DFT results

crystal	space group	functional	result
hexagonal LiBaSb	P-6m2	r²SCAN+rVV10	unit cell volume (9 atoms) 285.0 Å³
rhombohedral Ba2NiB6O12	R-3	PBE+U	volume of the unit cell (hexagonal axes) 740.2 Å³; number of formula units Z 3; volume per atom 11.75 Å³